{"compound": "Ba6P3O", "space_group": "Cmc21", "method": "r²SCAN+rVV10", "Ba 5d projected DOS at the Fermi level (states/eV per Ba atom)": 0.28, "P 3p projected DOS at the Fermi level (states/eV per P atom)": 0.085, "O 2p projected DOS at the Fermi level (states/eV per O atom)": 0.024}
{"compound": "monoclinic Ag5Ga", "space_group": "C2/m, #12", "method": "r2SCAN meta-GGA", "Ag 4d projected DOS at the Fermi level (states/eV per Ag atom)": 0.047, "Ga 4s projected DOS at the Fermi level (states/eV per Ga atom)": 0.11, "Ga 4p projected DOS at the Fermi level (states/eV per Ga atom)": 0.56}
{"compound": "rhombohedral Y4RhZn2Al", "space_group": "R-3m, #166", "method": "r2SCAN meta-GGA", "Y 4d projected DOS at the Fermi level (states/eV per Y atom)": 0.72, "Rh 4d projected DOS at the Fermi level (states/eV per Rh atom)": 0.23, "Zn 3d projected DOS at the Fermi level (states/eV per Zn atom)": 0.014, "Al 3p projected DOS at the Fermi level (states/eV per Al atom)": 0.35}
{"compound": "hexagonal Ti4GeAsN2", "space_group": "P-6m2, #187", "method": "r2SCAN meta-GGA", "Ti 3d projected DOS at the Fermi level (states/eV per Ti atom)": 0.74, "Ge 4s projected DOS at the Fermi level (states/eV per Ge atom)": 0.022, "Ge 4p projected DOS at the Fermi level (states/eV per Ge atom)": 0.25, "As 4s projected DOS at the Fermi level (states/eV per As atom)": 0.012, "As 4p projected DOS at the Fermi level (states/eV per As atom)": 0.073, "N 2p projected DOS at the Fermi level (states/eV per N atom)": 0.048}
{"compound": "TaCuGe2", "space_group": "P4/nmm", "method": "r2SCAN meta-GGA", "Ta 5d projected DOS at the Fermi level (states/eV per Ta atom)": 0.56, "Cu 3d projected DOS at the Fermi level (states/eV per Cu atom)": 0.049, "Ge 4s projected DOS at the Fermi level (states/eV per Ge atom)": 0.030, "Ge 4p projected DOS at the Fermi level (states/eV per Ge atom)": 0.11}
{"compound": "orthorhombic Ca2Zn3", "space_group": "Cmcm, #63", "method": "r2SCAN meta-GGA", "Ca 3d projected DOS at the Fermi level (states/eV per Ca atom)": 0.74, "Zn 3d projected DOS at the Fermi level (states/eV per Zn atom)": 0.006}
{"compound": "rhombohedral PdPtAu2", "space_group": "R3m, #160", "method": "r2SCAN meta-GGA", "Pd 4d projected DOS at the Fermi level (states/eV per Pd atom)": 0.85, "Pt 5d projected DOS at the Fermi level (states/eV per Pt atom)": 0.66, "Au 5d projected DOS at the Fermi level (states/eV per Au atom)": 0.087}
{"compound": "hexagonal BaSrPd4Sn2", "space_group": "P-6m2, #187", "method": "r2SCAN meta-GGA", "Ba 5d projected DOS at the Fermi level (states/eV per Ba atom)": 0.44, "Sr 4d projected DOS at the Fermi level (states/eV per Sr atom)": 0.33, "Pd 4d projected DOS at the Fermi level (states/eV per Pd atom)": 0.30, "Sn 5s projected DOS at the Fermi level (states/eV per Sn atom)": 0.039, "Sn 5p projected DOS at the Fermi level (states/eV per Sn atom)": 0.89}